Simulation summary

According to DFT (PBEsol), orthorhombic Co₂LaAsN (100) in Cmcm, orthorhombic (5.6 Å film) has a surface energy per unit area of 1.7 J m⁻². According to DFT (r2SCAN), orthorhombic neodymium gallium oxide NdGaO₃ (121) in Pnma, orthorhombic has a surface energy per unit area of 1.3 J m⁻². At the r2SCAN+rVV10 level, orthorhombic thallium tin telluride TlSn₃Te₄ (110) in Cmmm, orthorhombic shows a surface energy per unit area of 0.4 J m⁻². At the DFT (r2SCAN) level, the (011) surface of Bi24Sb2O41 in P222 shows a surface energy per unit area of 0.6 J m⁻². According to DFT (r2SCAN), the (001) surface of RbBiSiS4 in P21/c has a surface energy per unit area of 0.2 J m⁻². According to r2SCAN+rVV10, hexagonal Hf-Ni-Pb compound Hf₅NiPb₃ (213̄0) in P6₃/mcm, hexagonal (no spin) has a surface energy per unit area of 1.6 J m⁻². At the hybrid DFT (HSE06) level, orthorhombic Pt-Al compound PtAl₃ (100) in Pnma, orthorhombic (10.2 Å film) (remark: doubtful: it includes the strain energy of another functional's geometry) shows a surface energy per unit area of 1.6 J m⁻². According to DFT (r2SCAN), orthorhombic gadolinium ruthenium oxide GdRuO₄ (101) in Pca2₁, orthorhombic (remark: may be polar) has a surface energy per unit area of 0.9 J m⁻². According to DFT (r2SCAN), hexagonal uranium titanium germanide U₃TiGe₅ (112̄0) in P6₃/mcm, hexagonal has a surface energy per unit area of 1.4 J m⁻². According to DFT (r2SCAN), orthorhombic nickel germanide NiGe₂ (111) in Cmce, orthorhombic (another cut, no spin) has a surface energy per unit area of 0.8 J m⁻². At the DFT (r2SCAN) level, tetragonal iron silicide Fe₉Si (121) in I4₁/a, tetragonal shows a surface energy per unit area of 2.5 J m⁻². At the MEAM (force field) level, orthorhombic Cr-Co compound CrCo₅ (010) in Amm2, orthorhombic (3.7 Å film) shows a surface energy per unit area of 2.1 J m⁻².